First-principles data

With r2SCAN+rVV10, we obtain for titanium vanadium phosphide (Ti2V3P5) (#166) a volume of the conventional unit cell (hexagonal axes, Z = 3) of 439.5 Å³.

Calculations on zirconium tin oxide (Zr2SnO6) (#60) with r2SCAN+rVV10 yield a cell volume of 438.1 Å³ and a number of formula units Z of 4.

With PBE+D3(BJ), we obtain for zirconium(IV) selenide (ZrSe2) (#164) a volume of the unit cell (Z = 1) of 72.90 Å³.

With GGA-PBEsol, we obtain for niobium ruthenium oxide (NbRuO4) (#65) a conventional cell volume of 133.4 Å³ and a number of atoms in the cell of 12.

Calculations on dilithium peroxide (LiO) (#136) with HSE06 hybrid DFT yield a volume of the conventional unit cell of 77.59 Å³ and a number of atoms in the cell of 8.

Calculations on magnesium aluminum sulfide (Mg3Al2S6) (#146) with GGA-PBEsol yield a unit cell volume (hexagonal axes, Z = 3) of 749.2 Å³.

With r2SCAN+rVV10, we obtain for the Ta-Re compound Ta2Re (#139) a unit-cell volume of 99.70 Å³ and a number of atoms in the cell of 6.

With GGA-PBEsol, we obtain for GaIn2P3 (P3m1) a cell volume of 141.6 Å³ and a number of formula units Z of 1.

Calculations on TiGeO4 (Pnc2) with r2SCAN meta-GGA yield a unit cell volume of 116.7 Å³, a number of atoms in the cell of 12 and a volume per atom of 9.724 Å³.

Calculations on hcp platinum with GGA-PBEsol yield a volume of the conventional unit cell (2 atoms) of 30.23 Å³.

Calculations on RbLaW2O8 (C2/m) with r2SCAN meta-GGA yield a volume of the conventional unit cell (48 atoms) of 706.1 Å³.

Calculations on Sr2MgCd2 (Immm) with r2SCAN meta-GGA yield a unit-cell volume (Z = 2) of 324.2 Å³.

Calculations on barium lead germanide (Ba3Pb2Ge2) (#71) with GGA-PBEsol yield a volume of the conventional unit cell (14 atoms) of 487.2 Å³.

With r2SCAN meta-GGA, we obtain for the Li-Ti-Pd-Tl compound LiTiPdTl (#216) a unit cell volume (Z = 4) of 259.9 Å³ and a volume per atom of 16.24 Å³.

Calculations on CdHgTe2 (P3m1) with PET-OMat-S (machine-learned potential) yield a unit cell volume of 146.8 Å³ and a number of atoms in the cell of 4.

Calculations on Sn3SSe5 (#146) with HSE06+D3(BJ) yield a cell volume V (hexagonal axes) of 652.8 Å³, a number of formula units Z of 3 and a volume per atom of 24.18 Å³.